DFT results

* cubic Nb3Pt(100) on top of chalcopyrite MgGeP2(001): r2SCAN+rVV10 (remark: this method failed a lab check: work of separation) work of separation 3.40 J/m²
* trigonal PtS2(0001) on top of orthorhombic CaSO4(100): r2SCAN+rVV10 work of separation 0.317 J/m², shortest distance across 3.07 Å, interface dipole 0.0150 eV
* Fm-3m Na2O(110) on F-43m BeTe(110): r2SCAN+rVV10 work of separation 1.83 J/m², shortest distance across 1.49 Å, interface dipole -3.26 eV
* hexagonal C(0001) on top of rhombohedral MgPdF6(0001): r2SCAN+rVV10 (remark: this method failed a lab check: work of separation) work of separation 0.645 J/m²
* orthorhombic Pb3O4(100) on top of cubic CaF2(111): r2SCAN+rVV10 work of separation 0.457 J/m², shortest distance across 2.42 Å, interface dipole 0.448 eV
* Sn(100) on Ga2O3(11−20) (corundum structure): r2SCAN+rVV10 (remark: this method failed a lab check: a work of adhesion's change between two substrates) work of separation 0.64 J/m², work of adhesion (at most twice the metal's surface energy) 0.64 J/m², contact angle 86 degrees
* 2L-HfNBr: r2SCAN+rVV10 work of separation 0.265 J/m², shear stiffness 10.0 GPa/nm, gap between the layers' outermost nuclei 3.258 Å
* Sb(0001) on MoC(10−11) (tungsten carbide structure): r2SCAN+rVV10 work of separation 1.40 J/m², work of adhesion (at most twice the metal's surface energy) 0.60 J/m², contact angle 0 degrees, spacing 2.60 Å
* rhombohedral NaLuS2(10-14) on top of tetragonal BaTiO3(110), fit 3: r2SCAN+rVV10 work of separation 0.900 J/m², shortest distance across 2.12 Å, interface dipole 0.762 eV
* wurtz-stannite Cu2HgSiSe4(010) on top of tetragonal CuGaSe2(101): r2SCAN+rVV10 work of separation 0.26 J/m², shortest distance across 2.40 Å, interface dipole -0.37 eV
* cubic TiRu(111) on top of rhombohedral Bi2Se3(0001): r2SCAN+rVV10 (remark: this method failed a lab check: work of separation) work of separation 2.13 J/m²
* tetragonal TlSe(110) on top of rhombohedral MgAl2Se4(0001): r2SCAN+rVV10 work of separation 0.20 J/m², shortest distance across 3.72 Å, interface dipole 0.05 eV